crystal  space group  case  functional  heat of solution of Sr [eV]  heat of solution of Sr at saturation [eV]  change of volume by one atom of Sr [Å³]
tetragonal Ta4NbC4  I4/m  isolated Sr solute atom  DFT (r2SCAN)  3.47  3.47  12.0